Crystal, Space group, Method, Result
Na3WSb3Te2O18, "P321, trigonal", r²SCAN+rVV10, volume of the unit cell 327.8 Å³; number of atoms in the cell 27
digold trioxide, "Fdd2, orthorhombic", RPBE, volume of the unit cell 580.4 Å³; number of formula units Z 8
Mg7MnO6(AsO4)2, "P3, trigonal", r²SCAN+U+rVV10, volume of the unit cell 255.8 Å³; number of formula units Z 1
TaV2Mo2Si10, "I4/mmm, tetragonal", r²SCAN, volume of the unit cell (Z = 2) 398.7 Å³
K4CaI6, "R-3c, rhombohedral", r²SCAN, "volume of the unit cell (hexagonal axes, 66 atoms) 2851 Å³"
LaCu2Ni3, P6/mmm, optB86b-vdW, volume of the unit cell (6 atoms) 87.22 Å³; volume per atom 14.54 Å³
CaHfF6, "Fm-3m, cubic", r²SCAN, volume of the unit cell (32 atoms) 615.4 Å³
BaCuGa, P-6m2, r²SCAN, volume of the unit cell (Z = 1) 80.21 Å³
Zr4MnFe3, P4/mmm, PBEsol, volume of the unit cell 122.5 Å³; number of atoms in the cell 8
SrPbHf2Si6O18, "P312, trigonal", r²SCAN, volume of the unit cell (28 atoms) 381.3 Å³; volume per atom 13.62 Å³
CdInSbTe, Pmm2, r²SCAN+rVV10, volume of the unit cell 139.8 Å³; number of atoms in the cell 4
MnBr2Cl, "Ama2, orthorhombic", rVV10, volume of the unit cell (Z = 4) 418.2 Å³
Y4Sc3, C2/m, r²SCAN, volume of the unit cell (14 atoms) 417.6 Å³
cubic titania, "Fm-3m, cubic", PBEsol, volume of the unit cell 109.4 Å³; number of formula units Z 4
CrPt, "P4/mmm, tetragonal", PET-OMat-S (machine-learned potential), volume of the unit cell 26.93 Å³; number of atoms in the cell 2
Zr4CN3, "Pm-3m, cubic", r²SCAN, volume of the unit cell (8 atoms) 98.40 Å³
K2BaFe6O11, "P4bm, tetragonal", r²SCAN, volume of the unit cell (40 atoms) 622.4 Å³
ordered NaAlS1.5Te0.5, "C2, monoclinic", LDA, volume of the unit cell (16 atoms) 378.1 Å³
Cd4Sn2SeTe5, "P3m1, trigonal", mBEEF, volume of the unit cell 341.0 Å³; number of formula units Z 1
ordered Cd0.5Hg0.25Mg0.25S, "R3m, rhombohedral", r²SCAN, volume of the unit cell (hexagonal axes) 597.9 Å³; number of atoms in the cell 24
WRu2, "P-1, triclinic", r²SCAN, volume of the unit cell 87.08 Å³; number of formula units Z 2; volume per atom 14.51 Å³
lithium selenide, "Fm-3m, cubic", PW91, volume of the unit cell 221.3 Å³; number of atoms in the cell 12; volume per atom 18.44 Å³
HfPdFeGa, "I-4m2, tetragonal", PBEsol, volume of the unit cell (8 atoms) 117.7 Å³
simple cubic germanium, -, PBE, volume of the unit cell 19.90 Å³; number of atoms in the cell 1; volume per atom 19.90 Å³